DFT results

rev-vdW-DF2 run on AuCl (I4_1/amd) finished: net magnetic moment = 0.00 μB per formula unit
r²SCAN run on Sr2Ni3Se2 (R-3m) finished: total spin moment = 0.00 μB per formula unit